Ge impurity on a mixed (Ga,In) site at the interface between TiN(001) and In0.5Ga0.5As(001), 1.44·10¹⁴ at./cm² | r²SCAN (remark: an idealized interface; this method failed its lab check on Si and Ge) | site energy when replacing indium in the second atomic layer of In0.5Ga0.5As, with the main interface site taken as zero: 0.14 eV
Se in place of As at the interface of Al(001) on GaAs(001), ending in As, 1.56×10¹⁴ per cm² | r²SCAN (remark: an idealized interface; this method failed its lab check on Si and Ge) | energy difference ΔE (As site in the bulk-like region of GaAs minus main interfacial site): 0.95 eV | energy at the As site in the seventh atomic layer of GaAs relative to the main interface site: 0.76 eV | energy relative to the main interface site (As site, third atomic layer of GaAs): 0.33 eV | relative energy when substituting for As in the first GaAs atomic layer (main interface site = 0): 0.00 eV
Ga_Ge at the GeO2/Ge(001) heterointerface, 1.55·10¹⁴ at./cm² | HSE06 (remark: energies inside the insulator are largely the cost of charging the slab; an idealized interface; this method failed its lab check) | energy on the substitutional site in the interior of Ge relative to the main interface site: 0.22 eV | energy difference ΔE for Ge-site substitution in the first Ge atomic layer, measured from the main interface site: -0.03 eV
Sn substituting for Si at the C54-TiSi2(111)/Si(001) interface, 1.12·10¹⁴ at./cm² | r²SCAN (remark: an idealized interface; this method failed its lab check) | energy on the substitutional site in the interior of Si relative to the main interface site: 0.46 eV | relative energy (Si site in the 7th atomic layer of Si vs. main interface site): 0.44 eV | solute energy relative to the main interface site (Si site, third atomic layer on the Si side): 0.24 eV | site energy when replacing a host atom in the second silicon atomic layer, with the main interface site taken as zero: 0.00 eV | energy difference ΔE for Si-site substitution in the first Si atomic layer, measured from the main interface site: 0.19 eV | E(X_Si, bulk C54-TiSi2) − E(main interface site): 1.25 eV
Cl as an interstitial at the interface of Ge on Si(001), 1.69×10¹⁴ per cm² | HSE06 (remark: another sort of site may lie lower) | E_rel of an interstitial in bulk Si vs. the main interface site: 0.03 eV | relative energy of the interface interstitial (main interface site as zero): 0.00 eV | E_rel of an interstitial in bulk Ge vs. the main interface site: 0.93 eV
Te in place of Ge or Si at the interface of CoSi2(001) on Si0.5Ge0.5(001), 1.62×10¹⁴ per cm² | r²SCAN (remark: the contact is strongly strained; a lone dopant may differ; an idealized interface; this method failed its lab check) | energy difference ΔE (Ge site in the bulk-like region of Si0.5Ge0.5 minus main interfacial site): 1.17 eV | energy difference ΔE (Si site in the bulk-like region of Si0.5Ge0.5 minus main interfacial site): 1.13 eV | energy at the Si site in the seventh atomic layer of Si0.5Ge0.5 relative to the main interface site: 1.13 eV | energy relative to the main interface site (Si site, third atomic layer of Si0.5Ge0.5): 0.85 eV | relative energy when substituting for Si in the first Si0.5Ge0.5 atomic layer (main interface site = 0): 0.30 eV | relative energy when substituting for Ge in the first Si0.5Ge0.5 atomic layer (main interface site = 0): 0.22 eV
Se substituting for Si at the NiSi2(001)/Si(001) interface, 1.69·10¹⁴ at./cm² | r²SCAN (remark: a lone dopant may differ; an idealized interface; this method failed its lab check) | energy on the substitutional site in the interior of Si relative to the main interface site: 0.40 eV | relative energy (Si site in the 7th atomic layer of Si vs. main interface site): 0.39 eV | solute energy relative to the main interface site (Si site, third atomic layer on the Si side): 0.11 eV | energy difference ΔE for Si-site substitution in the first Si atomic layer, measured from the main interface site: 0.24 eV | substitutional site energy on the Si site at the interface, relative to the main interface site: 0.11 eV | site energy when replacing silicon in the second atomic layer of NiSi2, with the main interface site taken as zero: 0.00 eV
substitutional S on the As or P site at the In0.5Ga0.5As/InP(001) heterointerface, 1.43·10¹⁴ at./cm² | r²SCAN | energy difference ΔE (P site in the bulk-like region of InP minus main interfacial site): 0.04 eV | energy at the P site in the sixth atomic layer of InP relative to the main interface site: 0.04 eV | energy on the P site in the fourth atomic layer of InP relative to the main interface site: 0.02 eV | site energy when replacing phosphorus in the second atomic layer of InP, with the main interface site taken as zero: 0.00 eV | relative energy when substituting for As in the first In0.5Ga0.5As atomic layer (main interface site = 0): 0.05 eV | energy difference ΔE (As site in the bulk-like region of In0.5Ga0.5As minus main interfacial site): 0.06 eV
NiSi(010)/Si(001) junction with La replacing Ni at the interface, 1.69·10¹⁴ at./cm² | HSE06 (remark: another sort of site lies lower; a lone dopant may differ; an idealized interface; the same calculation in r2SCAN failed its lab check) | site energy when replacing nickel in the second atomic layer of NiSi, with the main interface site taken as zero: 0.00 eV | site energy when replacing silicon in the second atomic layer of NiSi, with the main interface site taken as zero: -0.05 eV | energy difference ΔE (Ni site in the bulk-like region of NiSi minus main interfacial site): 3.25 eV
interstitial chlorine at an abrupt SiO2/Si(001) interface, 1.69·10¹⁴ at./cm² | r²SCAN (remark: another sort of site lies lower; a nearly equal site gives another shift; energies inside the insulator are largely the cost of charging the slab; an idealized interface; this method failed its lab check) | E_rel of an interstitial in bulk Si vs. the main interface site: 1.66 eV | substitutional site energy on the O site at the interface, relative to the main interface site: -1.11 eV | relative energy of the interface interstitial (main interface site as zero): 0.00 eV | energy difference ΔE (O site in the bulk-like region of SiO2 minus main interfacial site): -0.30 eV | energy of an interstitial in bulk SiO2 relative to the main interface site: 0.26 eV
O substituting for P at the In0.5Al0.5P/In0.5Ga0.5P(001) heterointerface, 1.55·10¹⁴ at./cm² | r²SCAN | energy difference ΔE (P site in the bulk-like region of In0.5Ga0.5P minus main interfacial site): 0.89 eV | energy at the P site in the seventh atomic layer of In0.5Ga0.5P relative to the main interface site: 0.91 eV | energy relative to the main interface site (P site, third atomic layer of In0.5Ga0.5P): 0.91 eV | relative energy when substituting for P in the first In0.5Ga0.5P atomic layer (main interface site = 0): 0.40 eV | site energy when replacing phosphorus in the second atomic layer of In0.5Al0.5P, with the main interface site taken as zero: 0.00 eV | energy difference ΔE (P site in the bulk-like region of In0.5Al0.5P minus main interfacial site): 0.01 eV
Bi substituting for N at the Al0.25Ga0.75N/GaN(0001) heterointerface, 2.85·10¹⁴ at./cm² | r²SCAN | energy difference ΔE (N site in the bulk-like region of GaN minus main interfacial site): 0.02 eV | energy at the N site in the sixth atomic layer of GaN relative to the main interface site: 0.02 eV | energy on the N site in the fourth atomic layer of GaN relative to the main interface site: 0.00 eV | site energy when replacing nitrogen in the second atomic layer of GaN, with the main interface site taken as zero: 0.02 eV | relative energy when substituting for N in the first Al0.25Ga0.75N atomic layer (main interface site = 0): 0.17 eV | energy difference ΔE (N site in the bulk-like region of Al0.25Ga0.75N minus main interfacial site): 0.45 eV
Te substituting for Si at the Ti5Si3(10-11)/Si(001) interface, 1.69·10¹⁴ at./cm² | HSE06 (remark: the contact is strongly strained; a lone dopant may differ; an idealized interface; the same calculation in r2SCAN failed its lab check) | energy on the substitutional site in the interior of Si relative to the main interface site: 1.49 eV | solute energy relative to the main interface site (Si site, third atomic layer on the Si side): 0.35 eV | site energy when replacing a host atom in the second silicon atomic layer, with the main interface site taken as zero: 0.00 eV | energy difference ΔE (Si site in the bulk-like region of Ti5Si3 minus main interfacial site): 0.63 eV